| crystal | symmetry | theory | result |
|---|---|---|---|
| Rh$_2$MnSe$_4$ | C2/m | SevenNet-l3i5 (machine-learned potential) | cell volume 287.4 Å³; number of formula units Z 2 |
| CdNbPt2 | P4/mmm | optB86b-vdW | unit-cell volume 66.69 Å³; number of formula units Z 1; volume per atom 16.67 Å³ |
| TlRhFeHf | F-43m | GGA-PBEsol | volume of the conventional unit cell (Z = 4) 252.5 Å³; volume per atom 15.78 Å³ |
| Cu$_2$SrGeS$_3$Se | P1 | r²SCAN | unit-cell volume 175.4 Å³; number of atoms in the cell 8; volume per atom 21.92 Å³ |